ScIn₃GaN₅ [R3m], ε_biax = -1.5% in the (0001) plane by PET-MAD-S 1.6+D3(BJ) (machine-learned potential) → volume 14 Å³ per atom
Bi₂GeS₅ [P2₁/c] by r²SCAN+rVV10 → volume 23 Å³ per atom